Calculated properties

Formula & Space group & Theory & Cell volume V [Å³] & Number of formula units Z & Volume per atom [Å³] \\
\hline
orthorhombic BaCaHgF$_6$ & No. 44 & r²SCAN & 282.7 & 2 & 15.70 \\